Calculated properties

Formula  Symmetry  Case  measured  Theory  Remark  Result
amorphous Ge–Te (21 at.% Ge and 79 at.% Te)  -  -  -  r2SCAN+rVV10  a learned potential made the glass  phonon entropy at 300 K 5.88 k_B per atom; ZPVE 19.0 meV per atom
body-centered cubic molybdenum (Mo)  -  (110) biaxial strain, ε = +1.6%  unstrained Mo (Im-3m): Sommerfeld coefficient = 1.83 mJ/(mol K²) (natural isotopic composition)  PBEsol+DMFT  -  Sommerfeld coefficient γ 1.535 mJ/(mol K²)
Cu9In4 with Pd on 11 of 36 Cu sites and Bi on 8 of 16 In sites  -  -  -  DFT (r2SCAN)  it fails the test of stability  relative volume of formation -11.1 %; Δ_fH -0.0937 eV/atom; energy relative to competing phases 0.12 eV/atom
SrZr4(AsO4)6  R-3, no. 148  -  -  DFT (r2SCAN)  -  isochoric molar heat capacity at 50 K 126 J/(mol K); isochoric molar heat capacity at 100 K 294 J/(mol K); isochoric molar heat capacity at 200 K 514 J/(mol K); isochoric molar heat capacity at 298 K 634 J/(mol K); isochoric molar heat capacity at 600 K 788 J/(mol K); isochoric molar heat capacity at 1000 K 840 J/(mol K)
Ti2CN  P63/mmc  -  -  PBEsol+DMFT  -  Sommerfeld coefficient γ 4.352 mJ/(mol K²)
Sc2Zr4N3S3  C2/c, no. 15  -  -  DFT (r2SCAN)  -  energy above the convex hull 57 meV per atom; cohesive energy per atom 6.45 eV/atom; density of states at the Fermi energy 0.37 per eV per atom; γ_bare 10.4 mJ/(mol K²); calculated density 5.57 g/cm³
La5Pd2Bi  I4/mcm, no. 140  -  -  DFT (r2SCAN)  -  energy above the convex hull 42 meV per atom; cohesive energy per atom 4.50 eV/atom; density of states at the Fermi energy 0.92 per eV per atom; γ_bare 17.28 mJ/(mol K²); calculated density 7.60 g/cm³; spin-orbit-corrected formation energy per atom -0.724 eV/atom
YScNb2Ge2  P4mm  -  -  PBEsol+DMFT  -  Sommerfeld coefficient γ 23.430 mJ/(mol K²)